Computed values

crystal, space group, system, theory, remark, surface energy [J/m2]
Ti₂TaFe, "P4/mmm, #123", "(110) slab, 8.4 Å film", DFT-PBEsol, -, 2.36
double perovskite Ba₂NiWO₆, -, (100) slab, r2SCAN+U, -, 1.25
ordered Mg₀.₅Zn₀.₅S, "P3m1, #156", (10-10) slab, DFT-r2SCAN, -, 0.54
CaZnSbF, "P4/nmm, #129", "(100) slab, top layer CaZnSbF, then CaZnSbF", DFT-r2SCAN, -, 0.57
ZrSi₂O₆, "C2/c, #15", (100) slab, DFT-r2SCAN, -, 1.35
ZnAl2Se4, I-42m, "(101) surface, 14.6 Å film", vdW-DF2, doubtful: it includes the strain energy of another functional's geometry, 0.57
NbNiB, "Cmcm, #63", "(131) slab, no spin", DFT-r2SCAN, -, 2.86
Cs2PSe5, P-1, "(100) surface, ending in Se over Cs", r2SCAN+rVV10, -, 0.24
BaGdO2, R-3m, "(10-11) surface, ending in half a plane of Gd over O", DFT-r2SCAN, -, 0.64
ordered Mg₀.₂Zn₀.₈Zr, "P4/mmm, #123", "(101) slab, 13.0 Å film", DFT (LDA), doubtful: it includes the strain energy of another functional's geometry, 1.89
Tl24Zn7GeCl40, I-4m2, (101) surface, DFT-r2SCAN, perhaps lowered by a distortion, 0.13
Sn₃O₄, "P4₂/mbc, #135", (110) slab, DFT-r2SCAN, -, 0.30
GaGe14As, F-43m, (111) surface, DFT-r2SCAN, -, 1.07
SrV(PO₄)₂, "C2/m, #12", "(001) slab, top layer a half layer of Sr, then O", r2SCAN+U, -, 0.88
FeCoP₂, "P2₁/m, #11", "(001) slab, no spin", DFT-r2SCAN, -, 1.88
HfTiMnRh, P4mm, "(110) surface, 10.9 Å film", DFT-PBEsol, -, 2.49